Simulation summary

Mg2Rh5GaB2 [P4/mbm] / r2SCAN+SOC (remark: The undoped crystal's own electrons and holes change the coefficient by 10 μV/K or more up to 10²¹ per cm³ at 300 K, up to 10²¹ at 600 K and up to 10²¹ at 900 K, and the second set's often at heavier doping and lower temperature too. Those values hang on the overlap, and on giving electrons and holes the same relaxation time. r2SCAN can close a real gap) / thermopower S (undoped, T = 300 K): 11 μV/K / thermopower S (undoped, T = 600 K): 19 μV/K / thermopower S (undoped, T = 900 K): 25 μV/K
Cr₃W₂O₁₀ [P4₂nm] / r2SCAN+U / shear modulus: 118 GPa / Young's modulus E: 304 GPa
Mn₆FeZnN₂ [P4/mmm] / r²SCAN / Young's modulus E: 212 GPa
Th₂Cd₃Pb₃ [Pmmm] / r²SCAN / density of electronic states at ε_F: 0.55 per eV per atom